{"compound": "Li-Mg-In-Sn compound Li4MgInSn4", "space_group": "P4/mmm", "method": "DFT-r2SCAN", "magnetic moment per formula unit [μB]": 0.00}